compound; case; method; remark; n-type SBH modulation by the interfacial dopant, relative to the undoped contact [eV]
Sb in place of Si at the interface of CoSi2(110) on Si(110); 0.8×10¹⁴ per cm²; DFT-r2SCAN; "an idealized interface; this method failed its lab check"; -0.07
S in place of Si at the interface of CoSi2(001) on Si(001), with half a plane of Co; 1.69×10¹⁴ per cm²; DFT-HSE06; "another sort of site lies lower; a lone dopant may differ; an idealized interface; the same calculation in r2SCAN failed its lab check"; -0.05
substitutional B on the Si site at the Er₃Si₅(0001)/Si(111) interface; 1.3×10¹⁴ atoms/cm²; DFT-r2SCAN; "another sort of site lies lower; an idealized interface; this method failed its lab check"; 0.53